Computed values

r²SCAN with HSE06 band edges predicts that the Mg_Hf defect in o-HfO2 (Pca2_1) (Δμ at the growth limit of lowest defect ΔHf) has a charge-state 0 formation energy (EF at the VB maximum) of 3.27 eV, a charge-state -1 formation energy (EF at the VB maximum) of 4.58 eV and a charge-state -2 formation energy (EF at the VB maximum) of 5.69 eV.
Hartree-Fock+SOC predicts that orthorhombic ordered Ga0.5Al0.5BP2 (Amm2) (using the GaAlB2As4 cell parameters) has a calculated bandgap energy of 7.29 eV.